Ga3AlN4 (P-43m) was studied in GGA-PBEsol, where its unit-cell volume equals 89.09 Å³ and its number of formula units Z equals 1.
PtY<sub>6</sub>As<sub>2</sub>Se<sub>3</sub> (C2/m, #12) was studied in r²SCAN, where its unit-cell volume equals 587.5 Å³ and its number of atoms in the cell equals 24.
Within r²SCAN, Pd<sub>3</sub>Mg<sub>2</sub>Sr (P6/mmm, #191) is found to have a unit-cell volume (Z = 1) of 119.6 Å³.
Within r²SCAN, Ga<sub>4</sub>Fe<sub>3</sub>Ru (P4/mmm, #123) (remark: doubtful: it relaxed to a cell whose proportions differ from the given one's by over 8%) is found to have a unit-cell volume (Z = 1) of 103.9 Å³ and a volume per atom of 12.99 Å³.
zinc metaborate (C2/c, #15) was studied in PBEsol+U, where its unit-cell volume equals 212.6 Å³, its number of atoms in the cell equals 28 and its volume per atom equals 7.593 Å³.
Within PET-OMat-S (machine-learned potential), Fe<sub>3</sub>Ni<sub>2</sub>Rh (P3m1, #156) is found to have a unit-cell volume of 72.24 Å³ and a number of formula units Z of 1.
Within PBE+D3(BJ), Nb3Se2Te4 (P3m1) is found to have a unit-cell volume (Z = 1) of 213.1 Å³.
Within GGA-PBEsol, Ba<sub>2</sub>N<sub>2</sub>C<sub>2</sub>S<sub>2</sub>ICl (Pm, #6) is found to have a unit-cell volume of 247.5 Å³, a number of formula units Z of 1 and a volume per atom of 24.75 Å³.
FeCo2B4 (Immm) was studied in GGA-PBEsol, where its unit-cell volume equals 104.1 Å³ and its number of formula units Z equals 2.
PdBa<sub>2</sub>Si (R3m, #160) was studied in r²SCAN, where its unit-cell volume (hexagonal axes) equals 459.1 Å³ and its number of formula units Z equals 3.
Within r²SCAN, Co<sub>4</sub>ReWB<sub>2</sub> (Amm2, #38) is found to have a unit-cell volume (Z = 2) of 160.2 Å³ and a volume per atom of 10.01 Å³.
Within GGA-PBEsol, Ge3Si5 (Amm2) is found to have a unit-cell volume of 335.2 Å³ and a number of formula units Z of 2.
CuSn<sub>6</sub>Te<sub>2</sub> (P-62m, #189) was studied in PET-MAD-S 1.6 (machine-learned potential), where its unit-cell volume equals 247.0 Å³, its number of atoms in the cell equals 9 and its volume per atom equals 27.44 Å³.
Within SOGGA11, CuZnPt<sub>7</sub> (P312, #149) is found to have a unit-cell volume (9 atoms) of 133.0 Å³.
SnHgCu<sub>2</sub>Te<sub>4</sub> (Fmm2, #42) was studied in r²SCAN, where its unit-cell volume (32 atoms) equals 969.7 Å³.
Within r²SCAN+U, FeGdF<sub>6</sub> (R-3, #148) is found to have a unit-cell volume (hexagonal axes) of 382.3 Å³, a number of atoms in the cell of 24 and a volume per atom of 15.93 Å³.